First-principles data

orthorhombic CrCl2F (space group Immm); r²SCAN+U+rVV10; energy above hull: 20 meV/atom; density: 3.13 g/cm³
1T-Nb2CS2; r²SCAN; phonon energy below which half of the resistivity at 77 K lies: 14 meV